Calculated properties

Q: What does DFT-PBEsol give for HfTi$_3$Si$_4$ [Pm, monoclinic]?
A: The volume of the conventional unit cell is 121.2 Å³ and the number of formula units Z is 1.

Q: What does DFT-PBEsol give for Ti$_2$Fe$_4$PbC [R$\bar{3}$m, rhombohedral]?
A: The volume of the conventional unit cell (hexagonal axes) is 299.3 Å³ and the number of atoms in the cell is 24.

Q: What does DFT (r2SCAN) give for GaSnSbO$_6$ [P4$_2$nm, tetragonal]?
A: The volume of the conventional unit cell (Z = 2) is 201.2 Å³.

Task: estimate the r²SCAN+rVV10 result for ordered LaSe$_{0.2}$S$_{0.8}$ [Immm, orthorhombic].
Answer: volume of the conventional unit cell (20 atoms) 516.2 Å³

Q: What does DFT (r2SCAN) give for CsCo$_3$O$_6$ [Cmcm, orthorhombic]?
A: The volume of the conventional unit cell (40 atoms) is 572.4 Å³.

Task: estimate the DFT (r2SCAN) result for ZrCuSiAs-type LaZnAsO.
Answer: volume of the conventional unit cell (8 atoms) 152.4 Å³

Q: What does r²SCAN+U+rVV10 give for YCu2O4 [C2/c]?
A: The volume of the conventional unit cell is 301.6 Å³ and the number of formula units Z is 4.

Task: estimate the DFT (r2SCAN) result for Hf$_3$ZrO$_8$ [I$\bar{4}$2m, tetragonal].
Answer: volume of the conventional unit cell 267.4 Å³ and number of formula units Z 2